First-principles data

| Compound | Symmetry | Functional | Remark | Mixing energy relative to MnCo2Ga3 and MnCo2In3 in the P4/mmm structure [meV atom⁻¹] |
|---|---|---|---|---|
| ordered MnCo2In2.5Ga0.5 | I4/mmm, #139 | r2SCAN meta-GGA | doubtful | 20.40 |